Calculated properties

At the r²SCAN+U level, orthorhombic In2Cu2O5 in Pna21 shows a volume of the conventional unit cell of 428.8 Å³ and a number of atoms in the cell of 36.